Simulation summary

Task: estimate the DFT-r2SCAN result for LaZn$_2$ (#194).
Answer: width of hyperbolic range 0.00 eV and mean interband ε2 from 800 to 2500 nm 52

Task: estimate the r²SCAN+rVV10 result for In$_2$SnSbTe$_4$ (#10).
Answer: width of hyperbolic range 0.00 eV and mean interband ε2 from 800 to 2500 nm 43